orthorhombic IrSnY [Pnma]; r²SCAN; net moment: 0.00 μB per atom
trigonal As5In6P [P3m1]; PET-MAD-S 1.6+D3(BJ) (machine-learned potential); shear modulus (Hill average): 26.56 GPa; Young's modulus (Hill average): 69.36 GPa; elastic constant C11: 96.96 GPa; elastic constant C12: 45.68 GPa; elastic constant C13: 33.41 GPa; elastic constant C33: 117.5 GPa
CaI3Tl, 2D slab; HSE06; electron affinity: 2.39 eV
hexagonal BiKSn [P63mc]; r²SCAN+rVV10; electron density of states mass: 0.18 m_e; effective density of conduction states at 300 K: 1.9e+18 per cm³; distance to the next conduction band: 0.47 eV; hole mass: 0.21 m_e; hole density of states mass: 0.69 m_e; effective density of valence states at 300 K: 1.5e+19 per cm³
BaZr2O5 [C2/m], holes; r²SCAN + SOC; Seebeck coefficient at 900 K (doping 1e+18 per cm³): 774 μV/K; Seebeck coefficient at 900 K (doping 1e+19 per cm³): 576 μV/K; Seebeck coefficient at 900 K (doping 1e+20 per cm³): 378 μV/K; Seebeck coefficient at 900 K (doping 1e+21 per cm³): 190 μV/K
orthorhombic Al4BaO7 [Pmn21], interstitial O (O_i); r²SCAN with HSE06 band edges (remark: further charges may be stable); zero phonon line (electron capture at charge -1): 3.35 eV; relaxation energy (electron capture at charge -1): 2.25 eV; mean phonon energy (electron capture at charge -1): 73 meV; lower bound on the Huang Rhys factor (electron capture at charge -1): 30.8; classical barrier to nonradiative capture (electron capture at charge -1): 0.14 eV; emission peak if radiative (electron capture at charge -1): 1.10 eV
triclinic CuO8ScW2 [P-1]; r²SCAN; hole mass (at 16° from [10−1]): 2.1 m_e; hole mass (along [101]): 3.2 m_e; hole mass (at 13° from the normal to the ac plane): 7.0 m_e
rhombohedral Ba8I4PtS3 [R-3m]; r²SCAN+rVV10; electrons per atom (filled shells, Ba 5p): 6.0; band centre from the Fermi level (filled shells, Ba 5p): -14.69 eV; electrons per atom (filled shells, Pt 5d): 9.5; band centre from the Fermi level (filled shells, Pt 5d): -3.10 eV; electrons per atom (filled shells, S 3p): 5.4; band centre from the Fermi level (filled shells, S 3p): -3.95 eV
tetragonal As3CuZr2 [P-4m2]; r²SCAN; mean Bader charge (Zr): 1.69 e; mean Bader charge (Cu): -0.09 e; mean Bader charge (As): -1.10 e
monoclinic Ca2(C2O4)Cl2·2H2O [C2/m], vacancy on the H sublattice (V_H), chemical potential limit: equilibrium with host decomposition phases; r²SCAN with HSE06 band edges; formation energy with Fermi level in mid gap: 1.73 eV
Sn2TeSe [Pmc21], (112) surface; r²SCAN; surface energy: 0.25 J/m²
Fm-3m CaS(100) on Fd-3m Si(100); r²SCAN+rVV10 with HSE06 band edges; valence offset (film less substrate): -1.85 eV; conduction offset (film less substrate): 0.43 eV